DFT results

compound, symmetry, theory, remark, result
AcLaTl2Te2Se2, P2/m, DFT (PBEsol), -, cell volume V (Z = 1) 279.6 Å³
Pt7AlGe2, I4/mmm, DFT (r2SCAN), -, unit cell volume (Z = 2) 317.4 Å³
trigermanium tetranitride (Ge3N4), I-43d, PBE+rVV10L, -, unit-cell volume (28 atoms) 321.6 Å³
SnGeSeTe, P4mm, WC, -, cell volume V (4 atoms) 110.5 Å³
Ni6BSi2, P-62m, DFT (PBEsol), -, unit-cell volume (Z = 1) 89.72 Å³
Na4LiI5, Immm, PET-OMat-S (machine-learned potential), -, unit cell volume (20 atoms) 667.9 Å³; volume per atom 33.40 Å³
Na2PdSe2, Cmc21, r²SCAN+rVV10, -, unit-cell volume 439.2 Å³; number of atoms in the cell 20
disilver chromate (Ag2CrO4), Cmcm, PET-OMAD-S (machine-learned potential), -, unit-cell volume 375.4 Å³; number of atoms in the cell 28
Na2BiSbO4, C2, DFT (PBE), -, unit-cell volume (16 atoms) 257.2 Å³
Ac4N2Te2S, C2/m, r²SCAN+rVV10, -, unit cell volume (Z = 2) 525.1 Å³
Ti2AlC, R3m, DFT (PBEsol), -, cell volume V (hexagonal axes) 163.4 Å³; number of atoms in the cell 12; volume per atom 13.62 Å³
CaYZn2Ga4, Amm2, PET-MAD-S 1.6 (machine-learned potential), -, cell volume (Z = 2) 302.8 Å³; volume per atom 18.93 Å³
TmHg5, Cmmm, DFT (r2SCAN), -, volume of the unit cell (Z = 2) 279.4 Å³; volume per atom 23.28 Å³
rock-salt cadmium(II) telluride, Fm-3m, DFT (PBEsol), -, cell volume V (8 atoms) 217.0 Å³
In2GaAlSb4, P-42m, PET-OMAD-S (machine-learned potential), -, volume of the unit cell 253.0 Å³; number of formula units Z 1; volume per atom 31.62 Å³
breithauptite (nickel monoantimonide), P63/mmc, SevenNet-l3i5 (machine-learned potential), -, conventional cell volume 70.06 Å³; number of formula units Z 2
La3BiO6, R-3, DFT (r2SCAN), -, volume of the conventional unit cell (hexagonal axes) 1088 Å³; number of formula units Z 6; volume per atom 18.13 Å³
Mg4N, Pm-3m, PBE+D2, -, unit cell volume 80.59 Å³; number of formula units Z 1
antifluorite dimagnesium germanide, Fm-3m, vdW-DF-cx, -, volume of the conventional unit cell 265.9 Å³; number of formula units Z 4
FePtSb5As, C2/m, DFT (r2SCAN), -, cell volume V (Z = 4) 755.8 Å³; volume per atom 23.62 Å³
Cr2Tl, I4/mmm, DFT (PBEsol), -, unit-cell volume 87.81 Å³; number of atoms in the cell 6
ReMo3O12, Im-3m, PET-OMat-S (machine-learned potential), -, volume of the conventional unit cell (Z = 2) 443.6 Å³
sodium bismuth disulfide (NaBiS2), P4/mmm, MACE-MPA-0 (machine-learned potential), -, cell volume V (Z = 1) 93.73 Å³
SrCaSn2O6, P4/mmm, rigid-ion Morse (force field), -, unit cell volume 132.0 Å³; number of formula units Z 1
SrSn3Se4, R3m, r²SCAN+rVV10, -, unit cell volume (hexagonal axes) 684.2 Å³; number of formula units Z 3
Ba2HfBiO6, P-1, MACE-MPA-0 (machine-learned potential), doubtful, conventional cell volume 160.1 Å³; number of atoms in the cell 10
ReOs, Pmma, DFT (r2SCAN), -, volume of the unit cell 57.28 Å³; number of atoms in the cell 4
Cs2LuAuBr6, Fm-3m, hybrid DFT (HSE06), -, unit cell volume (Z = 4) 1422 Å³
nickel monosilicide (NiSi), Pmmn, MS-B86bl, -, cell volume V 45.48 Å³; number of atoms in the cell 4
Mg2Cd3Se4Te, Imm2, MACE-MPA-0 (machine-learned potential), -, unit cell volume 605.9 Å³; number of formula units Z 2
TaV2MoO6, R3, PET-OMat-S (machine-learned potential), doubtful: it relaxed to a cell whose proportions differ from the given one's by over 8%, "cell volume (hexagonal axes, 30 atoms) 360.9 Å³"
LiSb3O4F2, Amm2, DFT (r2SCAN), -, unit-cell volume 315.1 Å³; number of atoms in the cell 20